First-principles data

| Crystal | Space group | Functional | Intralayer electron effective mass [mₑ] | Electron DOS mass m_de [mₑ] | Effective density of states for electrons at room temperature [per cm³] | Energy difference from the first conduction band to the next with the same spin [eV] | Hole effective mass [mₑ] | Hole mass m_h along the layers [mₑ] |
|---|---|---|---|---|---|---|---|---|
| monoclinic PuS2I2 | C2/m, monoclinic | r2SCAN+rVV10 | 28 | 14 | 1.4e+21 | 0.00 | 6.6 | 11 |
| orthorhombic TiOCl | Pmmn, orthorhombic | r2SCAN+U+rVV10 | 1.6 | 7.1 | 4.7e+20 | 0.29 | 4.4 | 3.1 |